compound	symmetry	case	functional	result
IGZO	P2/m	Hf incorporated on the In sublattice adjacent to the O vacancy (Hf_In–V_O), an ordered alloy	DFT-r2SCAN	metastable (3+/2+) defect level above the top of the valence band 1.65 eV; metastable (2+/1+) defect level above the top of the valence band 1.26 eV
SnSiCo6Ge4	P6/mmm	-	WC	calculated band gap E_g 0.00 eV
C8H14Cu2N6O5	C2/c	-	r²SCAN+rVV10	hull distance 168 meV/atom; E_coh 4.55 eV atom⁻¹; density ρ 2.16 g/cm³
CaLa2ScBi4	P2/m	-	r²SCAN+rVV10	λ at the reflectance dip 600 nm; reflectance at the local minimum of the reflection spectrum 31 %